Simulation summary

formula & symmetry & method & result \\
\hline
Ca$_{2}$Pd$_{2}$P & Immm & r2SCAN & imaginary dielectric function ε$_{2}$ (interband only) at 0.5 eV 1.3; imaginary dielectric function ε$_{2}$ (interband only) at 0.75 eV 3.8; imaginary dielectric function ε$_{2}$ (interband only) at 1 eV 7.5; imaginary dielectric function ε$_{2}$ (interband only) at 1.25 eV 10; imaginary dielectric function ε$_{2}$ (interband only) at 1.5 eV 8.6; imaginary dielectric function ε$_{2}$ (interband only) at 2 eV 21 \\
Mo2AsS2 & P21/m & r2SCAN & imaginary dielectric function ε$_{2}$ (interband only) at 0.5 eV 28; imaginary dielectric function ε$_{2}$ (interband only) at 0.75 eV 16; imaginary dielectric function ε$_{2}$ (interband only) at 1 eV 10; imaginary dielectric function ε$_{2}$ (interband only) at 1.25 eV 11; imaginary dielectric function ε$_{2}$ (interband only) at 1.5 eV 12; imaginary dielectric function ε$_{2}$ (interband only) at 2 eV 10 \\
Ti$_{4}$N$_{3}$ & C2/m & r2SCAN & imaginary dielectric function ε$_{2}$ (interband only) at 0.5 eV 42; imaginary dielectric function ε$_{2}$ (interband only) at 0.75 eV 29; imaginary dielectric function ε$_{2}$ (interband only) at 1 eV 26; imaginary dielectric function ε$_{2}$ (interband only) at 1.25 eV 28; imaginary dielectric function ε$_{2}$ (interband only) at 1.5 eV 28; imaginary dielectric function ε$_{2}$ (interband only) at 2 eV 19 \\
Cu$_{2}$InGe & P2$_{1}$/m & r2SCAN & imaginary dielectric function ε$_{2}$ (interband only) at 0.5 eV 73; imaginary dielectric function ε$_{2}$ (interband only) at 0.75 eV 47; imaginary dielectric function ε$_{2}$ (interband only) at 1 eV 37; imaginary dielectric function ε$_{2}$ (interband only) at 1.25 eV 38; imaginary dielectric function ε$_{2}$ (interband only) at 1.5 eV 32; imaginary dielectric function ε$_{2}$ (interband only) at 2 eV 23 \\
Zr$_{6}$ZnAl & P4/mmm & r2SCAN & imaginary dielectric function ε$_{2}$ (interband only) at 0.5 eV 71; imaginary dielectric function ε$_{2}$ (interband only) at 0.75 eV 62; imaginary dielectric function ε$_{2}$ (interband only) at 1 eV 53; imaginary dielectric function ε$_{2}$ (interband only) at 1.25 eV 43; imaginary dielectric function ε$_{2}$ (interband only) at 1.5 eV 34; imaginary dielectric function ε$_{2}$ (interband only) at 2 eV 23 \\
Sc$_{10}$C$_{3}$Bi$_{4}$ & I4/mmm & r2SCAN & imaginary dielectric function ε$_{2}$ (interband only) at 3 eV 12; imaginary dielectric function ε$_{2}$ (interband only) at 5 eV 9.9 \\
Y$_{2}$Se & Cmcm & r²SCAN+rVV10 & imaginary dielectric function ε$_{2}$ (interband only) at 0.5 eV 22; imaginary dielectric function ε$_{2}$ (interband only) at 0.75 eV 15; imaginary dielectric function ε$_{2}$ (interband only) at 1 eV 15; imaginary dielectric function ε$_{2}$ (interband only) at 1.25 eV 11; imaginary dielectric function ε$_{2}$ (interband only) at 1.5 eV 12; imaginary dielectric function ε$_{2}$ (interband only) at 2 eV 10 \\
CrRh & Cmmm & r2SCAN & imaginary dielectric function ε$_{2}$ (interband only) at 0.5 eV 88; imaginary dielectric function ε$_{2}$ (interband only) at 0.75 eV 58; imaginary dielectric function ε$_{2}$ (interband only) at 1 eV 54; imaginary dielectric function ε$_{2}$ (interband only) at 1.25 eV 47; imaginary dielectric function ε$_{2}$ (interband only) at 1.5 eV 38; imaginary dielectric function ε$_{2}$ (interband only) at 2 eV 28 \\